{"compound": "C8H5BrO4", "space_group": "P-1", "method": "r2SCAN+rVV10", "enthalpy of formation [eV/atom]": -0.4}
{"compound": "Zr3FeZn", "space_group": "Fmmm", "method": "r2SCAN", "enthalpy of formation [eV/atom]": -0.1}
{"compound": "cubic Laves phase TaCo2", "method": "BLYP", "remark": "doubtful: it includes the strain energy of another functional's geometry", "enthalpy of formation [eV/atom]": -0.1}
{"compound": "Rb4Ce3PrS8", "space_group": "R-3m", "method": "r2SCAN+rVV10", "enthalpy of formation [eV/atom]": -2.1}
{"compound": "CaZnAl", "space_group": "P-62m", "method": "LDA", "enthalpy of formation [eV/atom]": -0.3}
{"compound": "In2GeTe4", "space_group": "I-4m2", "method": "r2SCAN", "enthalpy of formation [eV/atom]": -0.2}
{"compound": "BeAl6O10", "space_group": "P21/c", "method": "PBE", "enthalpy of formation [eV/atom]": -3.0, "measured": "BeAl6O10 (phase not stated): formation enthalpy -1342.6 kcal/mol (298 K)"}
{"compound": "Na2ScInS4", "space_group": "R-3m", "method": "r2SCAN", "enthalpy of formation [eV/atom]": -1.6}
{"compound": "In2Rh2O7", "space_group": "Fd-3m", "method": "r2SCAN", "enthalpy of formation [eV/atom]": -1.3}
{"compound": "SrTiIrO6", "space_group": "P312", "method": "r2SCAN", "enthalpy of formation [eV/atom]": -2.2}
{"compound": "Ca8Pt2Au3", "space_group": "Cmmm", "method": "r2SCAN", "enthalpy of formation [eV/atom]": -0.7}
{"compound": "Rb2SrPbBr6", "space_group": "P2_1/c", "method": "r2SCAN+rVV10", "enthalpy of formation [eV/atom]": -1.8}
{"compound": "Hf2B3C", "space_group": "Imm2", "method": "LDA", "enthalpy of formation [eV/atom]": -0.8}
{"compound": "ZnPt5", "space_group": "C2/m", "method": "PET-MAD-S 1.6 (machine-learned potential)", "enthalpy of formation [eV/atom]": -0.2}
{"compound": "Cs2P2S5O", "space_group": "Imm2", "method": "r2SCAN", "enthalpy of formation [eV/atom]": -1.1}
{"compound": "Ag3Cr2TiSe6", "space_group": "C2/m", "method": "r2SCAN", "enthalpy of formation [eV/atom]": -0.6}
{"compound": "Pt2Zn4GaSi", "space_group": "P-6", "method": "TM", "remark": "doubtful: it includes the strain energy of another functional's geometry", "enthalpy of formation [eV/atom]": -0.4}
{"compound": "MnPd4In", "space_group": "C2/m", "method": "r2SCAN", "enthalpy of formation [eV/atom]": -0.5}
{"compound": "BaB5O7F3", "space_group": "Cmc2_1", "method": "r2SCAN", "enthalpy of formation [eV/atom]": -2.9}
{"compound": "Cu2MgCl4", "space_group": "P-42m", "method": "PET-OMAD-S (machine-learned potential)", "enthalpy of formation [eV/atom]": -1.0}
{"compound": "La2AlSn2", "space_group": "Immm", "method": "r2SCAN", "enthalpy of formation [eV/atom]": -0.7}
{"compound": "Ca2Cd3Se4Te", "space_group": "Cm", "method": "r2SCAN", "enthalpy of formation [eV/atom]": -1.2}
{"compound": "WPt12Sn3", "space_group": "P4/mmm", "method": "r2SCAN", "enthalpy of formation [eV/atom]": -0.3}
{"compound": "Rh3SbTe5", "space_group": "Pnma", "method": "r2SCAN+rVV10", "enthalpy of formation [eV/atom]": -0.5}
{"compound": "MgRh2Al2", "space_group": "P4/mbm", "method": "r2SCAN", "enthalpy of formation [eV/atom]": -0.9}
{"compound": "K2HfTaO6", "space_group": "P4/mmm", "method": "MS-PBEl", "enthalpy of formation [eV/atom]": -2.5}
{"compound": "Ga3Al2N3P2", "space_group": "R3m", "method": "PET-OMAD-S (machine-learned potential)", "enthalpy of formation [eV/atom]": -0.5}
{"compound": "PdC", "space_group": "P-3", "method": "r2SCAN+rVV10", "enthalpy of formation [eV/atom]": 0.1}
{"compound": "Hf4Ti2Al3C3", "space_group": "C2/c", "method": "r2SCAN-L", "remark": "doubtful: it includes the strain energy of another functional's geometry", "enthalpy of formation [eV/atom]": -0.8}
{"compound": "RbNi(SO3)2", "space_group": "R-3", "method": "r2SCAN+U", "enthalpy of formation [eV/atom]": -1.4}
{"compound": "LuSc2Ga2N5", "space_group": "R-3m", "method": "r2SCAN+D3(BJ)", "enthalpy of formation [eV/atom]": -1.4}
{"compound": "La2FeHgO6", "space_group": "R3", "system": "R3-type order, 43% pairs of dissimilar atoms", "method": "PBEsol", "enthalpy of formation [eV/atom]": -2.1}